{"compound": "silver(III) oxide", "space_group": "No. 224", "method": "DFT (r2SCAN)", "unit cell volume [Å³]": 126.6, "number of atoms in the cell": 10}